When WC-type tantalum arsenide is calculated with r2SCAN, the quadrupole coupling size (As) is 3.02 MHz and the highest NQR line (As) is 1.51 MHz.
We ran r2SCAN on Ba2AlTe3O12 [R-3m] and found that its quadrupole coupling size (Al) is 0.873 MHz, its highest NQR line (Al) is 0.262 MHz, its field gradient Vzz (Te) is -21.3 ×10²¹ V/m² and its field gradient's asymmetry (Te) is 0.12.
We ran r²SCAN+rVV10 on Ba3La3MgTe8 [R-3m] and found that its quadrupole coupling size (La) is 16.2 MHz, its highest NQR line (La) is 3.17 MHz and its field gradient Vzz (Mg) is -0.01 ×10²¹ V/m².
We ran r²SCAN+U on Eu2ScMoO6 [No. 14] and found that its quadrupole coupling size (Mo) is 5.48 MHz and its highest NQR line (Mo) is 1.64 MHz.
We ran r²SCAN+rVV10 on SrCaBi4 [Pm] and found that its quadrupole coupling size (Ca) is 0.143 MHz and its highest NQR line (Ca) is 0.031 MHz.
We ran r2SCAN on La2Ag4InSn3 [No. 115] and found that its quadrupole coupling size (In) is 209 MHz and its highest NQR line (In) is 34.9 MHz.
When Na2TiO2S [No. 15] is calculated with r2SCAN, the quadrupole coupling size (O) is 0.518 MHz, the highest NQR line (O) is 0.140 MHz, the field gradient Vzz (S) is 3.05 ×10²¹ V/m², the field gradient's asymmetry (S) is 0.37, the quadrupole coupling size (S) is 5.11 MHz and the highest NQR line (S) is 2.61 MHz.
We ran r²SCAN+rVV10 on CsZr2Cl7 [No. 11] and found that its quadrupole coupling size (Zr) is 31.6 MHz and its highest NQR line (Zr) is 9.09 MHz.
We ran r2SCAN on BiBO3 (bismuth orthoborate) [No. 160] and found that its quadrupole coupling size (B) is 3.16 MHz, its highest NQR line (B) is 1.58 MHz, its field gradient Vzz (O) is 7.02 ×10²¹ V/m², its field gradient's asymmetry (O) is 0.90, its quadrupole coupling size (O) is 4.35 MHz and its highest NQR line (O) is 1.17 MHz.
We ran r²SCAN+rVV10 on CsLi2OsBr8 [No. 2] and found that its quadrupole coupling size (Li) is 0.079 MHz and its highest NQR line (Li) is 0.043 MHz.
When Sc5MgAl3 [P63/mcm] is calculated with r2SCAN, the quadrupole coupling size (Al) is 4.22 MHz and the highest NQR line (Al) is 1.25 MHz.
We ran r²SCAN+rVV10 on CuGaTeSe [I212121] and found that its quadrupole coupling size (Ga) is 4.98 MHz, its highest NQR line (Ga) is 2.71 MHz, its field gradient Vzz (Te) is -27.1 ×10²¹ V/m², its field gradient's asymmetry (Te) is 0.86, its field gradient Vzz (Se) is -17.5 ×10²¹ V/m² and its field gradient's asymmetry (Se) is 0.61.
When Hg2TaV2S6 [P-1] is calculated with r²SCAN+rVV10, the quadrupole coupling size (V) is 4.02 MHz and the highest NQR line (V) is 0.851 MHz.
When TaVC [P3m1] is calculated with r2SCAN, the quadrupole coupling size (V) is 4.15 MHz, the highest NQR line (V) is 0.889 MHz, the field gradient Vzz (C) is 0.10 ×10²¹ V/m² and the field gradient's asymmetry (C) is 0.00.
We ran r²SCAN+rVV10 on C8H2ClIN2S2Se2 [No. 7] and found that its quadrupole coupling size (Cl) is 74.0 MHz and its highest NQR line (Cl) is 37.1 MHz.
We ran r²SCAN+rVV10 on C20H16ClNO [No. 2] and found that its quadrupole coupling size (N) is 5.30 MHz, its highest NQR line (N) is 4.28 MHz, its field gradient Vzz (Cl) is 34.8 ×10²¹ V/m², its field gradient's asymmetry (Cl) is 0.10, its quadrupole coupling size (Cl) is 68.7 MHz and its highest NQR line (Cl) is 34.4 MHz.
We ran r2SCAN on ScZrTi2As2 [No. 107] and found that its quadrupole coupling size (Zr) is 25.6 MHz, its highest NQR line (Zr) is 7.68 MHz, its field gradient Vzz (Ti) is -2.35 ×10²¹ V/m², its field gradient's asymmetry (Ti) is 0.66, its quadrupole coupling size (Ti) is 14.0 MHz and its highest NQR line (Ti) is 2.86 MHz.
We ran r2SCAN on Ni2IrZnB [No. 123] and found that its quadrupole coupling size (Zn) is 12.2 MHz, its highest NQR line (Zn) is 3.66 MHz, its field gradient Vzz (B) is -0.39 ×10²¹ V/m², its field gradient's asymmetry (B) is 0.00, its quadrupole coupling size (B) is 0.385 MHz and its highest NQR line (B) is 0.192 MHz.
We ran r²SCAN+U on Ba2LaFeO6 [No. 225] and found that its quadrupole coupling size (O) is 5.57 MHz and its highest NQR line (O) is 1.67 MHz.
When NbNiSn [No. 194] is calculated with r2SCAN, the quadrupole coupling size (Ni) is 15.7 MHz, the highest NQR line (Ni) is 7.87 MHz, the field gradient Vzz (Sn) is 13.1 ×10²¹ V/m² and the field gradient's asymmetry (Sn) is 0.00.
When HfTiNi4Al2 [No. 123] is calculated with r2SCAN, the quadrupole coupling size (Ti) is 5.12 MHz, the highest NQR line (Ti) is 1.10 MHz, the field gradient Vzz (Ni) is -0.36 ×10²¹ V/m², the field gradient's asymmetry (Ni) is 0.43, the quadrupole coupling size (Ni) is 1.42 MHz and the highest NQR line (Ni) is 0.731 MHz.
We ran r2SCAN on Sr2BiNbO6 [No. 201] and found that its quadrupole coupling size (Nb) is 2.95 MHz, its highest NQR line (Nb) is 0.491 MHz, its field gradient Vzz (O) is 2.18 ×10²¹ V/m², its field gradient's asymmetry (O) is 0.94, its quadrupole coupling size (O) is 1.35 MHz and its highest NQR line (O) is 0.360 MHz.
When Pd3GaBi2 [No. 36] is calculated with r2SCAN, the quadrupole coupling size (Bi) is 330 MHz and the highest NQR line (Bi) is 53.3 MHz.
When Zr3Ti3CoAs2 [No. 189] is calculated with r2SCAN, the quadrupole coupling size (Ti) is 10.9 MHz, the highest NQR line (Ti) is 2.14 MHz, the field gradient Vzz (Co) is 5.79 ×10²¹ V/m², the field gradient's asymmetry (Co) is 0.00, the quadrupole coupling size (Co) is 58.8 MHz and the highest NQR line (Co) is 12.6 MHz.
We ran r²SCAN+rVV10 on RbI2Br4 [No. 70] and found that its quadrupole coupling size (I) is 2426 MHz, its highest NQR line (I) is 703 MHz, its field gradient Vzz (Br) is 41.3 ×10²¹ V/m², its field gradient's asymmetry (Br) is 0.57, its quadrupole coupling size (Br) is 308 MHz and its highest NQR line (Br) is 162 MHz.
When SrCa2Se3 [No. 164] is calculated with r²SCAN+rVV10, the quadrupole coupling size (Ca) is 0.189 MHz and the highest NQR line (Ca) is 0.041 MHz.
We ran r2SCAN on La2Pd6AuB [No. 12] and found that its quadrupole coupling size (B) is 0.256 MHz and its highest NQR line (B) is 0.130 MHz.
We ran r2SCAN on MgAu5Sb [No. 123] and found that its quadrupole coupling size (Sb) is 114 MHz and its highest NQR line (Sb) is 34.1 MHz.
We ran r2SCAN on Sr2Cu2Ga3 [No. 12] and found that its quadrupole coupling size (Cu) is 27.0 MHz and its highest NQR line (Cu) is 13.8 MHz.
We ran r2SCAN on Sr2MgReO6 [No. 12] and found that its quadrupole coupling size (Mg) is 0.380 MHz, its highest NQR line (Mg) is 0.111 MHz, its field gradient Vzz (Re) is 5.47 ×10²¹ V/m², its field gradient's asymmetry (Re) is 0.79, its quadrupole coupling size (Re) is 256 MHz and its highest NQR line (Re) is 70.2 MHz.
When Ca(SeH)I [No. 186] is calculated with r²SCAN+rVV10, the quadrupole coupling size (H) is 0.123 MHz, the highest NQR line (H) is 0.092 MHz, the field gradient Vzz (Se) is 36.8 ×10²¹ V/m², the field gradient's asymmetry (Se) is 0.00, the field gradient Vzz (I) is -4.18 ×10²¹ V/m² and the field gradient's asymmetry (I) is 0.00.
When CsCoHP3O10 [No. 5] is calculated with r²SCAN+U, the quadrupole coupling size (Co) is 200 MHz, the highest NQR line (Co) is 41.2 MHz, the field gradient Vzz (H) is 0.53 ×10²¹ V/m², the field gradient's asymmetry (H) is 0.16, the quadrupole coupling size (H) is 0.037 MHz and the highest NQR line (H) is 0.029 MHz.